| Formula | Space group | Theory | Remark | Result |
|---|---|---|---|---|
| orthorhombic AgMgVO<sub>4</sub> | Pnma, no. 62 | r2SCAN+rVV10 | - | conventional cell volume 330.7 Å³; number of atoms in the cell 28; volume per atom 11.81 Å³ |
| W2SiGe3 | Amm2 | PET-MAD-S 1.6 (machine-learned potential) | - | conventional cell volume 175.2 Å³; number of formula units Z 2; volume per atom 14.60 Å³ |
| α-Zr<sub>2</sub>N<sub>2</sub>S | - | r2SCAN+rVV10 | - | unit cell volume 72.45 Å³; number of formula units Z 1 |
| tetragonal PbSnSe<sub>2</sub> | P4mm, no. 99 | rev-vdW-DF2 | - | unit cell volume 111.9 Å³; number of atoms in the cell 4; volume per atom 27.97 Å³ |
| monoclinic K<sub>2</sub>CaZrSe<sub>4</sub> | P2/m, no. 10 | HSE06 | - | volume of the conventional unit cell 225.0 Å³; number of formula units Z 1 |
| A15 V<sub>3</sub>Co | - | r2SCAN+rVV10 | - | cell volume V 97.59 Å³; number of formula units Z 2 |
| tetragonal ZrHfCu | P4/nmm, no. 129 | r2SCAN | - | volume of the conventional unit cell 113.2 Å³; number of formula units Z 2 |
| orthorhombic NbW<sub>3</sub> | Cmmm, no. 65 | PBEsol | - | unit cell volume (Z = 2) 128.7 Å³; volume per atom 16.08 Å³ |
| orthorhombic Ca<sub>2</sub>CuGe<sub>3</sub> | Fmmm, no. 69 | r2SCAN | - | cell volume V 1030 Å³; number of atoms in the cell 48 |
| C40 chromium disilicide | P6<sub>2</sub>22, no. 180 | PBEsol | - | conventional cell volume 104.3 Å³; number of formula units Z 3 |
| magnesium aluminate spinel | Fd-3m, no. 227 | PBEsol | - | unit cell volume 532.6 Å³; number of formula units Z 8 |
| La5RuIr2 | Cm | r2SCAN | - | cell volume V (Z = 2) 504.3 Å³ |
| hexagonal HoSeH | P-6m2, no. 187 | r2SCAN | not the ground state | unit cell volume 49.27 Å³; number of atoms in the cell 3 |
| orthorhombic PtSn<sub>4</sub> | Ccce, no. 68 | PET-OMat-S (machine-learned potential) | - | unit cell volume (20 atoms) 496.8 Å³ |
| monoclinic Cd<sub>5</sub>ZnS<sub>4</sub>Te<sub>2</sub> | Cm, no. 8 | PBEsol | - | cell volume (Z = 2) 639.4 Å³; volume per atom 26.64 Å³ |
| rhombohedral KLaSeTe | R3m, no. 160 | HSE06 | - | unit cell volume (hexagonal axes) 428.3 Å³; number of atoms in the cell 12; volume per atom 35.69 Å³ |
| orthorhombic La<sub>3</sub>Zn<sub>2</sub>Sn<sub>2</sub> | Immm, no. 71 | MACE-MPA-0 (machine-learned potential) | - | volume of the conventional unit cell 403.8 Å³; number of atoms in the cell 14 |
| scheelite-type NaO<sub>4</sub>I | I4<sub>1</sub>/a, no. 88 | PET-OMat-S (machine-learned potential) | - | volume of the conventional unit cell 358.7 Å³; number of formula units Z 4; volume per atom 14.94 Å³ |
| Hg3SSeTe | P3m1 | Stillinger-Weber (force field) | - | cell volume V (12 atoms) 344.6 Å³; volume per atom 28.72 Å³ |
| orthorhombic HgZn<sub>2</sub>TeSe<sub>2</sub> | Imm2, no. 44 | r2SCAN | - | cell volume V (12 atoms) 320.3 Å³ |
| orthorhombic Sr<sub>2</sub>TaNO<sub>3</sub> | Cmcm, no. 63 | r2SCAN | - | volume of the conventional unit cell 415.2 Å³; number of atoms in the cell 28 |
| trigonal YScC | P3m1, no. 156 | r2SCAN+rVV10 | - | unit cell volume (3 atoms) 61.29 Å³ |
| orthorhombic tungsten trioxide (WO<sub>3</sub>) | Cmcm, no. 63 | vdW-DF-cx | - | volume of the conventional unit cell (Z = 4) 225.4 Å³ |
| tetragonal strontium aluminum niobate (Sr<sub>2</sub>AlNbO<sub>6</sub>) | P4/mmm, no. 123 | PBEsol | - | cell volume V 119.5 Å³; number of atoms in the cell 10 |
| tetragonal Hf<sub>2</sub>NbIr | P4/mmm, no. 123 | r2SCAN | - | volume of the conventional unit cell 74.12 Å³; number of atoms in the cell 4 |
| tetragonal Ti<sub>2</sub>CN | P4/mmm, no. 123 | PBE | - | unit cell volume 39.45 Å³; number of atoms in the cell 4 |
| Sc5InN6 | C2/m | PBEsol | - | conventional cell volume 275.3 Å³; number of formula units Z 2 |
| cubic Pd<sub>2</sub>ZrIn | Fm-3m, no. 225 | BLYP | - | cell volume V 306.1 Å³; number of atoms in the cell 16; volume per atom 19.13 Å³ |
| B4NPAs2 | P-4m2 | r2SCAN | - | cell volume V (8 atoms) 88.92 Å³ |
| SrAg2O2 | I41/amd | r2SCAN+D4 | - | unit cell volume (20 atoms) 328.8 Å³ |
| 9R-ZnS | R3m | LDA | - | unit cell volume (hexagonal axes, 18 atoms) 334.5 Å³ |
| skutterudite iron triantimonide | - | MACE-MPA-0 (machine-learned potential) | - | unit cell volume (Z = 8) 762.1 Å³; volume per atom 23.82 Å³ |